W3Mo2 [I4/mmm] by PBEsol -> density of states N(E) averaged over approximately EF ± 0.2 eV 0.507 states/eV per atom, direction-averaged ωp 7.822 eV, free-carrier plasma energy in the ab plane 7.895 eV, ωp ∥ c 7.675 eV, ⟨ρλ⟩ (orientational average) 7.352 10⁻¹⁶ Ω m², in-plane ρλ product 7.263 10⁻¹⁶ Ω m²
CsFe2Se3 [Cmcm, No. 63] by r²SCAN -> formation enthalpy -0.84 eV/atom
AlBr2LiSe [Cc, No. 9], gap: HSE06, wavelength: 589, thickness: 500 by r²SCAN -> theoretical Kane energy at the minimum direct band gap 0.86 eV
LiPSr [Pnma, No. 62], gap: HSE06, wavelength: 589, thickness: 500 by r2SCAN+rVV10 with independent particles and HSE06's gap, where absorption reaches 1 per μm -> E(α = 1 μm⁻¹) 2.37 eV
hcp Li [P63/mmc], -3% uniaxial strain along [0001] by PBEsol -> room-temperature resistivity 9.9 micro-ohm cm; vs observed: unstrained Li (Im-3m): resistivity = 9.26 μΩ cm (given as conductivity)
rock-salt CaS [Fm-3m], at 1 GPa by HSE06 -> theoretical direct gap Eg,dir 4.450 eV; vs observed: CaS (NaCl structure, Fm-3m) at ambient pressure: smallest direct gap = 5.34 eV (2 K, at X)
C3Nb5Ta2Te8 [P-3m1, No. 164] by PBE -> volumetric mass density 7.71 g cm⁻³, energy relative to competing phases 25 meV per atom, cohesion energy 5.71 eV/atom, density of states at the Fermi energy 0.35 per eV per atom
CuDy2Ge4O12 [P-1, No. 2] by r²SCAN (remark: 4f moments left out; the magnetic order is undecided) -> total magnetic moment per atom 0.05 μB/atom
In2GaSe4, neutral In vacancy (4-fold site) in a sheet, 28-atom cell by revPBE (remark: doubtful) -> density of states N(E) averaged over approximately EF ± 0.4 eV 0.124 states/eV per atom
orthorhombic perovskite KNbO3 by r2SCAN+rVV10 -> bulk elastic modulus 141 GPa; vs observed: bulk modulus = 138 GPa (perovskite)
RbSb [P212121, No. 19] by r2SCAN+rVV10 -> hole effective mass in the heaviest direction 3.64 m₀, energy separation to the next band at the valence band maximum 0.14 eV, closest approach in energy of the next band to the lowest conduction band in the vicinity of the CBM 0.34 eV, min[E_VB1(k) − E_VB2(k)] for the top two valence bands near the VBM 0.00 eV
SrCuIO6 [R3] by r2SCAN+rVV10 -> volumetric mass density 4.90 g cm⁻³, cohesion energy 3.92 eV/atom
Na6Te5 [Imm2, No. 44] by r²SCAN -> formation enthalpy -0.86 eV/atom
B3HK [I4/mmm, No. 139] by r²SCAN -> bulk elastic modulus 44 GPa
InNaO6Si2 clinopyroxene by r2SCAN+rVV10 -> formation enthalpy -2.69 eV/atom
Ga [Cmce] by PBE (remark: doubtful) -> average electron speed at the Fermi level 7.263 10⁵ m/s
AlN3SiSr [Cc, No. 9] by r²SCAN -> V/N 12.2 Å³ per atom
TiIrCoAl [P4mm] by PBEsol -> formation enthalpy -0.73 eV/atom
Au2BaS4Si [C2221, No. 20] by HSEsol -> theoretical minimum direct band gap 2.36 eV, theoretical SOC-corrected band gap 1.60 eV, volumetric mass density 6.07 g cm⁻³, energy relative to competing phases 8 meV per atom
ZrSn(BO3)2 [R-3] by r²SCAN -> volumetric mass density 4.48 g cm⁻³, energy relative to competing phases 81 meV per atom, cohesion energy 6.46 eV/atom
I2Te2Zr [C2/m, No. 12] by r2SCAN+rVV10 -> electron density-of-states effective mass 1.04 m₀, electron effective mass in the lightest direction 0.22 m₀, effective electron mass mn* in the direction of largest mass 2.24 m₀, energy separation to the next conduction band at the CBM 0.47 eV, hole DOS mass 2.92 m₀, mh* along the lightest direction 0.72 m₀
Bi2Sb4Te9 [C2/m, No. 12], two-dimensional (2D) nanosheet, number of layers: 1 by PBE+D3(BJ) -> cleaving energy 0.45 J m-2
AlH3 [R-3c], at 10 GPa by PBE -> electron band mass 0.34 m₀
AlIr2Zn [Fm-3m, No. 225] by PBEsol -> PBEsol orientation-averaged coefficient of linear thermal expansion α at 300 K in the full quasiharmonic approximation 8.6 ppm/K, PBEsol percentage of the other modes' thermal expansion cancelled at 300 K by phonons that stiffen on expansion 0.0 %